First-principles data

With HSE06 hybrid DFT, we obtain for copper tin tungsten sulfide (Cu$_6$SnWS$_8$) (P$\bar{4}$m2) a calculated energy band gap of 0.58 eV.
With r2SCAN+rVV10 with HSE06 band edges, we obtain for a film of Ge$_3$N$_4$(10$\bar{1}$0) on PbF$_2$(110) a ΔE$_v$ (Ge$_3$N$_4$ relative to PbF$_2$) of 0.934 eV and a ΔE$_c$ (Ge$_3$N$_4$ relative to PbF$_2$) of -0.671 eV.
With r2SCAN meta-GGA, we obtain for Sr3Au2 (R-3) a shortest Au–Au distance of 3.18 Å and a nearest-neighbour bond length d(Sr–Au) of 3.20 Å.
With r2SCAN+rVV10, we obtain for Zn2InBi2 (I4/mmm) an enthalpy of formation of 0.10 eV atom⁻¹.
Calculations on an ultrathin sheet of Be$_2$H$_3$BO$_5$ (P1) (1-layer-thick film) with r2SCAN+D3(BJ) yield a cleaving energy of 2.07 J/m2.
With r2SCAN meta-GGA, we obtain for Mg2Ni3Sn3 (P63/mcm) a ρ × λ (worst axis) of 13.2 ×10⁻¹⁶ Ω m².
Calculations on TiHfLa$_3$LiO$_9$ (P1) with HSE06 hybrid DFT yield a calculated smallest direct gap of 5.25 eV and a bandgap calculated with spin–orbit coupling (SOC) of 5.21 eV.
Calculations on ordered Ga$_{0.5}$Al$_{0.5}$P (P3m1) ([1$\bar{1}$00]–[0001] shear strain: +2.4%) with DFT (PBEsol) (remark: without LO-TO splitting) yield a highest Γ-point phonon frequency of 438 cm-1.